We ran DFT (r2SCAN) on Cu4OF6 (P1) and found that its magnetic polarization J is 0.094 T.
When β′-Mo3Eu2O12 is calculated with DFT (r2SCAN), the magnetic polarization J is 0.47 T.
We ran DFT (r2SCAN) on Cu2IrNi6 (C2/m) and found that its magnetic polarization J is 0.45 T and its electron spin polarisation at εF is -65 %.
When InNi4Se8 (F-43m) is calculated with DFT (r2SCAN), the magnetic polarization J is 0.12 T and the electron spin polarisation at εF is 71 %.